| Formula | Space group | Method | Volume [Å³/atom] |
|---|---|---|---|
| hexagonal Cu₃IrO₅ | P6₃/mmc | r2SCAN | 12.5 |